Calculated properties

Within DFT (r2SCAN), BaZnSn2 (Cmcm) is found to have a unit cell volume of 466.6 Å³ and a number of formula units Z of 4.

Ti8C2N3 (C2/m) was studied in DFT (r2SCAN), where its unit cell volume equals 308.1 Å³ and its number of formula units Z equals 2.

AgAl (P-6m2, no. 187) was studied in DFT (PBE), where its unit cell volume equals 33.89 Å³ and its number of atoms in the cell equals 2.

Within DFT (PBE), Mn4PdPt (R-3m, no. 166) (remark: not the ground state) is found to have a unit cell volume (hexagonal axes, Z = 3) of 305.9 Å³.

Ga2TaV (Amm2, no. 38) was studied in DFT (r2SCAN), where its unit cell volume equals 122.6 Å³ and its number of formula units Z equals 2.

Within DFT (r2SCAN), Ac2CO5 (Cmcm, no. 63) is found to have a unit cell volume (32 atoms) of 508.5 Å³ and a volume per atom of 15.89 Å³.

Within DFT (PBEsol), KBaTa2O6 (Fm-3m) is found to have a unit cell volume of 523.1 Å³ and a number of atoms in the cell of 40.

orthorhombic BaBr2 (Pnma, no. 62) was studied in vdW-DF2, where its unit cell volume equals 443.9 Å³ and its number of atoms in the cell equals 12.

Within rev-vdW-DF2, rhombohedral AlO3Pr is found to have a unit cell volume (hexagonal axes, 30 atoms) of 324.3 Å³.

Sb2SiY4 (I-42d, no. 122) was studied in r²SCAN+rVV10, where its unit cell volume (Z = 4) equals 742.6 Å³ and its volume per atom equals 26.52 Å³.

Within DFT (PBE), CoFe2MnNi8 (Pmm2, no. 25) is found to have a unit cell volume (Z = 1) of 134.4 Å³ and a volume per atom of 11.20 Å³.

Within DFT (PBEsol), Na2Zn (I4/mcm, no. 140) (remark: doubtful: it relaxed to a cell whose proportions differ from the given one's by over 8%) is found to have a unit cell volume (12 atoms) of 309.6 Å³.

SrBaHf2O6 (P4/mmm) was studied in DFT (PBEsol), where its unit cell volume equals 139.9 Å³ and its number of atoms in the cell equals 10.

Ge3Ti3V2 (P63/mcm, no. 193) was studied in DFT (PBEsol), where its unit cell volume equals 235.4 Å³, its number of formula units Z equals 2 and its volume per atom equals 14.71 Å³.

Within DFT (r2SCAN), LiO6SbTe (P-31c, no. 163) is found to have a unit cell volume of 219.8 Å³ and a number of formula units Z of 2.

rocksalt PbSe was studied in GFN1-xTB (tight binding), where its unit cell volume equals 207.9 Å³ and its number of atoms in the cell equals 8.